DFT results

Within HSE, the (001) surface of Ca3WO6 [P21/c] (ending in O over O and CaW, from the bulk band edges) is found to have a surface EA of 2.32 eV.
C13H12N2O2 [#9] was studied in r²SCAN+rVV10 shifted to the HSE06 gap, where its RI at 589 nm (33° from the c axis) equals 1.71, its refractive index for 589 nm light polarised at an angle of 46° to the a-axis equals 1.89 and its refractive index n along [010] at λ = 589 nm equals 1.90.
Within r²SCAN, Sr6Pd5 [Immm] is found to have an unscreened free-carrier plasma energy ħω_p of 2.34 eV, a minimum unscreened plasma energy over polarizations of 2.20 eV, a lowest bulk plasmon energy of 9.59 eV, a LSPR quality factor −ε′/ε″ (λ = 633 nm) of 0.49, a total solar absorptance of an opaque surface of 42 % and a visible light transmission (VLT) through a 10 nm film of 40 %.
Y2FeIr4B4 [#69] was studied in r²SCAN, where its 2p orbital population per B atom (occupied states) equals 2.5 and its boron 2p band centre (filled states only, Fermi level at zero) equals -4.48 eV.
Ca3YO4 [#65] was studied in r²SCAN, where its incompressibility equals 127 GPa.
Within HSE, VSe (vanadium(II) selenide) [#194] (biaxially strained by -2.4% in the (0001) plane, cell otherwise fixed) (remark: not the ground state) is found to have a lowest ω_opt(Γ) (< 0 if imaginary) of 167.7 cm-1.
Within HSE, In2N [#166] is found to have a lowest ω_opt(Γ) (< 0 if imaginary) of 35.33 cm-1.
Within WC, Sc3Ru2Pt [P4/mmm] (remark: doubtful: it includes the strain energy of another functional's geometry) is found to have a formation enthalpy of -0.86 eV per atom.
Mg2CuZn3 [#194] was studied in r²SCAN, where its density of electronic states at εF equals 0.28 per eV per atom.
Within r²SCAN+rVV10, ScTe2 [#164] is found to have an incompressibility of 28 GPa.
Within r²SCAN, Pd9Pt2Ag [#123] is found to have a free-carrier plasma frequency of 5.22 eV, a vF,rms of 3.34 ×10⁵ m/s, a product of resistivity and mean free path of 8.01 ×10⁻¹⁶ Ω m², a minimum plasma frequency of 4.91 eV, a largest principal plasma frequency of 5.37 eV and a product of bulk resistivity and mean free path (ρ0λ) along the optimal axis of 7.51 ×10⁻¹⁶ Ω m².
Fr4RbHg3F12 [#229] was studied in r²SCAN, where its DOS(EF) (with SOC) equals 0.27 per eV per atom.
Within r²SCAN, Pt16BiAs [#12] is found to have a V/N of 15.8 A^3/atom.
Within r²SCAN, Ba2Au3Sn [Pmm2] is found to have a Vzz at the Sn nucleus of 16.2 ×10²¹ V/m² and a η of the EFG at Sn of 0.35.
Within r²SCAN, Cd3O2S [Cc] is found to have a B/G of 5.49, a longitudinal elastic wave velocity (vl) of 4.30 km/s, a S-wave velocity VS of 1.64 km/s, a mean acoustic wave velocity of 1.87 km/s, a Debye temperature of 209 K and a minimum lattice thermal conductivity κ_min of 0.60 W/m·K.
Within r²SCAN+SOC, electrons in MgCd2Se3 [Imm2] is found to have a Seebeck coefficient (1e+18 cm⁻³ doping, 900 K) of -401 μV/K, a Seebeck coefficient (1e+19 cm⁻³ doping, 900 K) of -212 μV/K and a Seebeck coefficient (1e+20 cm⁻³ doping, 900 K) of -75 μV/K.